DFT results

compound  symmetry  theory  remark  result
CaGeAs2  I-42d, tetragonal  PET-OMat-S+D3(BJ) (machine-learned potential)  -  volume of the conventional unit cell (Z = 4) 395.1 Å³
Bi2CuNaO2Se2  P-4m2, tetragonal  MACE-MPA-0 (machine-learned potential)  -  conventional cell volume 151.5 Å³; number of formula units Z 1
ZrCuTlSe3  Cmcm, orthorhombic  PBE  -  cell volume 590.2 Å³; number of formula units Z 4
Pd3Sc2Mg  P4/mmm, tetragonal  MACE-MPA-0 (machine-learned potential)  -  unit-cell volume 105.2 Å³; number of atoms in the cell 6; volume per atom 17.53 Å³
InYEu  P63/mmc, hexagonal  r2SCAN  -  volume of the unit cell (Z = 2) 180.8 Å³
La6AlInC2  Fm-3m  r2SCAN  -  unit cell volume (40 atoms) 1149 Å³; volume per atom 28.73 Å³
cubic MnCaO3  -  PBEsol  not the ground state  volume of the conventional unit cell (Z = 1) 51.40 Å³; volume per atom 10.28 Å³
SnTiS2Se2  Cm, monoclinic  HSE06+D3(BJ)  -  cell volume 259.1 Å³; number of atoms in the cell 12
YLaO2F2  P4mm, tetragonal  r2SCAN  -  conventional cell volume 88.40 Å³; number of atoms in the cell 6
CoMnGe  Pnma, orthorhombic  PBE  -  conventional cell volume 155.6 Å³; number of formula units Z 4
Ga2ZnIr4Fe  P4/mmm, tetragonal  LDA  -  volume of the unit cell (8 atoms) 105.2 Å³
ZnPtTaSc  P4mm, tetragonal  PBEsol  -  unit cell volume 66.88 Å³; number of formula units Z 1
Al6NbTa  Amm2, orthorhombic  r2SCAN  -  unit cell volume 753.5 Å³; number of atoms in the cell 48; volume per atom 15.70 Å³
Ni2Te2BrCl  Pmm2, orthorhombic  r2SCAN+rVV10  -  conventional cell volume 134.5 Å³; number of formula units Z 1
BiAgCs2Br6  Fm-3m, cubic  PBEsol  -  volume of the unit cell (40 atoms) 1400 Å³
fluorite-type Ga2Au  -  PET-MAD-S 1.6 (machine-learned potential)  -  conventional cell volume (Z = 4) 226.1 Å³